Q: What does HSE06 give for ZrTiGe in P4/nmm?
A: The unit cell volume (Z = 2) is 108.0 Å³.

Task: estimate the r2SCAN result for K$_{2}$TlBi in Fm$\bar{3}$m.
Answer: unit cell volume (Z = 4) 585.3 Å³